Simulation summary

At the r²SCAN level, Ba2NbO6Ru [P4/mmm] (remark: another spin order may be lower) shows a magnetic moment of 1.21 μB per formula unit.
At the r2SCAN+rVV10 level, AgKLiS3SbSe [P1] shows a magnetic moment of 0.00 μB per formula unit.
At the r²SCAN level, BaCd2Rh3 [P6/mmm] shows a magnetic moment of 0.00 μB per formula unit.
According to HSE, cesium trichlorovanadate(II) [P63/mmc] (remark: other calculations of this phase find no net moment) has a magnetic moment of 2.0 μB per formula unit.
At the r2SCAN+rVV10 level, BiF2HO [P212121] shows a magnetic moment of 0.00 μB per formula unit.
According to r²SCAN, Pd2SbY [Fm-3m] has a magnetic moment of 0.00 μB per formula unit.
At the r2SCAN+rVV10 level, AlN3Sc4 [P63/mmc] shows a magnetic moment of 0.00 μB per formula unit.
According to r2SCAN+rVV10, AlGeSe3 [P-31m] has a magnetic moment of 0.00 μB per formula unit.
According to r²SCAN, Mg2Si3(BF4)4F12 [P3] has a magnetic moment of 0.00 μB per formula unit.
At the r2SCAN+U level, CaFeO3 [Pnma] shows a magnetic moment of 4.0 μB per formula unit.
At the vdW-DF3-opt2 level, filled skutterudite Fe4P12Pr (remark: 4f moments left out) shows a magnetic moment of 0.00 μB per formula unit.
According to r2SCAN+U, MnGeSbO6 [Pmn21] (remark: the magnetic order is undecided) has a magnetic moment of 3.88 μB per formula unit.